Formula  Symmetry  Method  Result
CsKNaSb  P-3m1, no. 164  LDA  unit cell volume 301.7 Å³; number of formula units Z 2; volume per atom 37.71 Å³
NbPd4  I4/m  AM05  unit cell volume 148.5 Å³; number of atoms in the cell 10; volume per atom 14.85 Å³
BeCdSSe  R3m  GGA-PBEsol  unit cell volume (hexagonal axes) 248.1 Å³; number of formula units Z 3
FeRu  P6_3/mmc, no. 194  GGA-PBE  unit cell volume (4 atoms) 51.04 Å³